First-principles data

formula & functional & binding energy [meV/Å²] & spacing [Å] \\
\hline
TeO$_2$/BiITe van der Waals heterostructure & r²SCAN+rVV10 & 12.88 & 3.259 \\